DFT results

Calculations on PrAl2Si2 (P-3m1) with r²SCAN yield a superconducting transition temperature for μ* = 0.10 without 4f moments of 0.00 K and a superconducting transition temperature for μ* = 0.16 without 4f moments of 0.00 K.